Computed values

formula  space group  functional  remark  result
MnRh2Al3  P4/mmm  DFT-r2SCAN  doubtful  cell volume V (Z = 1) 80.13 Å³
CaCo2Mn2O8  Imm2, orthorhombic  r2SCAN+U  -  unit-cell volume 287.6 Å³; number of atoms in the cell 26; volume per atom 11.06 Å³